Simulation summary

orthorhombic MgCd2S3 (magnesium cadmium sulfide) [No. 44], N atom occupying a S lattice site, site 2b at 0 0.5 0.27, in the growth that favours it most / r²SCAN with HSE06 band edges (remark: further charges may be stable) / ΔEf(q = +3) with the Fermi energy at the VBM: 2.30 eV / ΔEf(q = +2) with the Fermi energy at the VBM: 2.38 eV / ΔEf(q = +1) with the Fermi energy at the VBM: 2.87 eV / ΔEf(q = 0) with the Fermi energy at the VBM: 3.29 eV / ΔEf(q = -1) with the Fermi energy at the VBM: 4.17 eV
orthorhombic Ga3Al2P3S3 [No. 25], vacant S site, site 1b at 0 0.5 0.22, in the growth that favours it most / r²SCAN with HSE06 band edges (remark: further charges may be stable) / ΔEf(q = +2) with the Fermi energy at the VBM: 0.18 eV / ΔEf(q = +1) with the Fermi energy at the VBM: 0.83 eV / ΔEf(q = 0) with the Fermi energy at the VBM: 1.19 eV / ΔEf(q = -2) with the Fermi energy at the VBM: 6.70 eV
cubic indium(III) nitride [No. 216], Zn atom occupying an In lattice site, in equilibrium with the phases into which the crystal would decompose / r²SCAN with HSE06 band edges / ΔEf(q = 0) with the Fermi energy at the VBM: 2.02 eV / ΔEf(q = -1) with the Fermi energy at the VBM: 2.21 eV
wurtzite-stannite CCdTS, Dy atom occupying a Cd lattice site, in the growth that favours it most / r²SCAN with HSE06 band edges / ΔEf(q = +1) with the Fermi energy at the VBM: 0.36 eV / ΔEf(q = 0) with the Fermi energy at the VBM: 1.48 eV / ΔEf(q = -1) with the Fermi energy at the VBM: 2.66 eV
monoclinic Na3SiSe4 [No. 14], vacant Na site, site 4e at 0.43 0.61 0.48, in the growth that favours it most / r²SCAN+rVV10 with HSE06 band edges (remark: further charges may be stable) / ΔEf(q = 0) with the Fermi energy at the VBM: 0.89 eV / ΔEf(q = -1) with the Fermi energy at the VBM: 1.89 eV
orthorhombic Sr2Al6O11 (strontium aluminum oxide) [No. 58], vacant Sr site, site 4g at 0.04 0.15 0, in the growth that favours it most / r²SCAN with HSE06 band edges (remark: further charges may be stable) / ΔEf(q = -1) with the Fermi energy at the VBM: 4.94 eV / ΔEf(q = -2) with the Fermi energy at the VBM: 6.67 eV
hexagonal SrAgP (strontium silver phosphide) [No. 194], Fe atom occupying an Ag lattice site, in the growth that favours it most / r²SCAN with HSE06 band edges / ΔEf(q = +1) with the Fermi energy at the VBM: 0.64 eV / ΔEf(q = 0) with the Fermi energy at the VBM: 0.76 eV / ΔEf(q = -1) with the Fermi energy at the VBM: 1.71 eV
trigonal ordered MgTe0.5S0.5 [No. 156], Al atom occupying a Mg lattice site, site 1b at 1/3 2/3 0.44, in the growth that favours it most / r²SCAN+rVV10 with HSE06 band edges / ΔEf(q = +1) with the Fermi energy at the VBM: -1.54 eV / ΔEf(q = 0) with the Fermi energy at the VBM: 0.78 eV / ΔEf(q = -1) with the Fermi energy at the VBM: 3.70 eV